compound  symmetry  theory  remark  total spin moment [μB/formula unit]
trigonal Co₃PtNi₂  P3m1  LDA  another spin order may be lower  6.37
VRh4Cu3  C2/m  r2SCAN  -  0.00
rhombohedral Ni₃Pt₂Cu₃  R3̄m  r2SCAN  -  2.59
monoclinic SnV₃O₉  Cc  r2SCAN+U  the magnetic order is undecided  1.00
CsPuIrO6  C2/m  r2SCAN+U  -  0.73
SiF3  C2/m  r2SCAN+D4  -  0.00
monoclinic TlNbOCl₄  C2  r2SCAN+rVV10  -  0.00
triclinic Tl₂Te₂O₇  P1  r2SCAN  -  0.00
VHgBr4  C2/m  HSE06+D3(BJ)  not the ground state  3.0
trigonal Mg₉W₁₂(OH)₂S₂₄Cl₁₆  P3  r2SCAN  -  0.00
triclinic ThBC₈  P1̄  r2SCAN+rVV10  -  0.00
monoclinic BaCr₅Se₈  C2/m  r2SCAN  -  16.00
orthorhombic KSiB₃  Pnnm  r2SCAN+rVV10  -  0.00
rhombohedral Ba₄HfO₆  R3̄c  r2SCAN  -  0.00
Li2PtSb  F-43m  r2SCAN  -  0.00
monoclinic LiAuI₂  C2/c  r2SCAN+rVV10  -  0.00
monoclinic PbSe₄  P2₁  r2SCAN+rVV10  -  0.00
tetragonal Co₂CrS₄  P4̄2m  r2SCAN+rVV10  doubtful; another spin order may be lower  3.55
Li2Ba6Cd2S9  P3m1  r2SCAN+rVV10  -  0.00
Li2HgO2  I4/mmm  r2SCAN+D4  -  0.00
Rb3WI2F6  C2/m  r2SCAN+U  -  1.00
Li2Ca2O3  Immm  r2SCAN  -  0.00
Mg2MnH7  Cmcm  PBE  -  0.00
tetragonal Li₂MoOsAl₄  P4/mmm  PBEsol  -  0.00